At the VASP (r2SCAN) level, silicon doped with 3×10¹⁶ cm⁻³ aluminum and strained by +0.36% (remark: the next with an even envelope) shows an energy difference between the ground state and the next level of 26.6 meV.
At the VASP (PBEsol) level, SiC with 3×10¹³ cm⁻³ P at +0.6% strain (remark: the next with an even envelope) shows an energy difference between the ground state and the next level of 32.2 meV.
According to VASP (r2SCAN), Si with 5×10¹⁶ cm⁻³ Ga at +0.27% strain (remark: the next with an even envelope) has an energy difference between the ground state and the next level of 19.7 meV.
At the effective-mass theory with HSE06 parameters and dopant level level, +0.44%-strained GaAs with Ge impurities at a density of 1.2×10¹⁴ cm⁻³ (remark: the next with an even envelope) shows an energy difference between the ground state and the next level of 18.8 meV.
At the effective-mass theory with HSE06 parameters and dopant level level, a crystal of GaP strained to +0.6% and doped with 1×10¹³ zinc atoms per cubic centimeter (remark: the next with an even envelope) shows an energy difference between the ground state and the next level of 34.8 meV.